HfMn2Al5 (I4/mmm)
functional: DFT (PBEsol)
EPC constant λ for minority-spin electrons: 0.25
minority-spin transport electron-phonon coupling constant: 0.24

CaPdIn4 (Cmcm)
functional: r2SCAN meta-GGA
total e–ph coupling constant: 0.37
share of the total EPC constant due to the three lowest-frequency phonon branches: 19 %
SC transition temperature (Tc): 0.00 K
anisotropic T_c: 0.10 K
γ (with electron-phonon mass enhancement): 6.0 mJ/(K² mol of formula units)
density of states at the Fermi level for both spins: 0.31 per eV per atom

Ta3Ga2 (P4/mbm)
functional: PBEsol + SOC
total e–ph coupling constant: 0.20
share of the total EPC constant due to the three lowest-frequency phonon branches: 20 %
SC transition temperature (Tc): 0.00 K
anisotropic T_c: 0.00 K
γ (with electron-phonon mass enhancement): 4.6 mJ/(K² mol of formula units)
density of states at the Fermi level for both spins: 0.32 per eV per atom

L10 MgIn
functional: r2SCAN meta-GGA
total e–ph coupling constant: 0.49
share of the total EPC constant due to the three lowest-frequency phonon branches: 73 %
SC transition temperature (Tc): 0.67 K
anisotropic T_c: 0.70 K
critical temperature T_c estimated with McMillan's equation: 0.78 K
Tc (Allen-Dynes): 0.80 K

LaMg6Zn6 (Immm)
functional: r2SCAN meta-GGA
total e–ph coupling constant: 0.25
share of the total EPC constant due to the three lowest-frequency phonon branches: 14 %
SC transition temperature (Tc): 0.00 K
anisotropic T_c: 0.00 K
γ (with electron-phonon mass enhancement): 9.9 mJ/(K² mol of formula units)
density of states at the Fermi level for both spins: 0.26 per eV per atom

As3Se2 (R-3m)
functional: r2SCAN meta-GGA
total e–ph coupling constant: 0.51
share of the total EPC constant due to the three lowest-frequency phonon branches: 46 %
SC transition temperature (Tc): 0.71 K
anisotropic T_c: 0.79 K
critical temperature T_c estimated with McMillan's equation: 0.88 K
Tc (Allen-Dynes): 0.90 K

LaPtAgAl2 (P4/nmm)
functional: r2SCAN meta-GGA
total e–ph coupling constant: 0.57
share of the total EPC constant due to the three lowest-frequency phonon branches: 33 %
SC transition temperature (Tc): 1.4 K
anisotropic T_c: 1.4 K
critical temperature T_c estimated with McMillan's equation: 1.6 K
Tc (Allen-Dynes): 1.7 K

C49 HfSi2 (Cmcm)
functional: PBEsol + SOC
total e–ph coupling constant: 0.23
share of the total EPC constant due to the three lowest-frequency phonon branches: 24 %
SC transition temperature (Tc): 0.00 K
anisotropic T_c: 0.00 K
γ (with electron-phonon mass enhancement): 1.9 mJ/(K² mol of formula units)
density of states at the Fermi level for both spins: 0.22 per eV per atom

Ti2VSi6 (C222)
functional: r2SCAN meta-GGA
total e–ph coupling constant: 0.25
share of the total EPC constant due to the three lowest-frequency phonon branches: 15 %
SC transition temperature (Tc): 0.00 K
anisotropic T_c: 0.00 K
γ (with electron-phonon mass enhancement): 8.1 mJ/(K² mol of formula units)
density of states at the Fermi level for both spins: 0.31 per eV per atom

TiW7 (Im-3m)
functional: r2SCAN meta-GGA
total e–ph coupling constant: 0.17
share of the total EPC constant due to the three lowest-frequency phonon branches: 15 %
SC transition temperature (Tc): 0.00 K
anisotropic T_c: 0.00 K
γ (with electron-phonon mass enhancement): 7.4 mJ/(K² mol of formula units)
density of states at the Fermi level for both spins: 0.33 per eV per atom

La2RhN3 (Immm)
functional: r2SCAN meta-GGA
total e–ph coupling constant: 0.25
share of the total EPC constant due to the three lowest-frequency phonon branches: 15 %
SC transition temperature (Tc): 0.00 K
anisotropic T_c: 0.00 K
γ (with electron-phonon mass enhancement): 6.9 mJ/(K² mol of formula units)
density of states at the Fermi level for both spins: 0.39 per eV per atom

Ti4Ge3Si (P21/m)
functional: r2SCAN meta-GGA
total e–ph coupling constant: 0.11
share of the total EPC constant due to the three lowest-frequency phonon branches: 9 %
SC transition temperature (Tc): 0.00 K
anisotropic T_c: 0.00 K
γ (with electron-phonon mass enhancement): 4.3 mJ/(K² mol of formula units)
density of states at the Fermi level for both spins: 0.20 per eV per atom